MoNbSnO6 [P42nm] was studied in r2SCAN+U, where its average molybdenum spin moment with its induced spin polarisation included equals 3 Bohr magnetons.
Within r2SCAN+U+rVV10, Cs4Mn3SnCl12 [Im-3m] is found to have an average manganese spin moment with its induced spin polarisation included of 5 Bohr magnetons.
K2TcI6 [P21/c] was studied in r2SCAN+rVV10, where its average technetium spin moment with its induced spin polarisation included equals 3 Bohr magnetons.
rubidium iron molybdate (RbFeMo2O8) [P-3m1] was studied in r2SCAN+U, where its average iron spin moment with its induced spin polarisation included equals 5 Bohr magnetons.
VK2Br2F4 [Fmmm] was studied in r2SCAN+U, where its average vanadium spin moment with its induced spin polarisation included equals 1 Bohr magnetons.
Within r2SCAN+U, Ca2Cu(AsO4)2·2H2O [P21/c] is found to have an average copper spin moment with its induced spin polarisation included of 1 Bohr magnetons.
Cu2KCl4 [Fddd] was studied in r²SCAN, where its average copper spin moment with its induced spin polarisation included equals 0.50 Bohr magnetons.
Within r2SCAN+U, PtNiNa2O4 [P2/m] is found to have an average nickel spin moment with its induced spin polarisation included of 2 Bohr magnetons.
Within r²SCAN, AlCoZr4 [P4/mcc] is found to have an average cobalt spin moment with its induced spin polarisation included of 0.27 Bohr magnetons.
MnBiLiF6 [P-31c] was studied in r2SCAN+U, where its average manganese spin moment with its induced spin polarisation included equals 5 Bohr magnetons.
Within r²SCAN, V2Ba2OSe2F2 [I4/mmm] is found to have an average vanadium spin moment with its induced spin polarisation included of 3 Bohr magnetons.
Within r²SCAN, double perovskite ReMgSr2O6 is found to have an average rhenium spin moment with its induced spin polarisation included of 0.99 Bohr magnetons.